First-principles data

1. Zr3RuCu2 (space group P4/mmm): r2SCAN meta-GGA R(450 nm) 44 %, R(550 nm) 50 %, R(633 nm) 56 %, R(650 nm) 56 %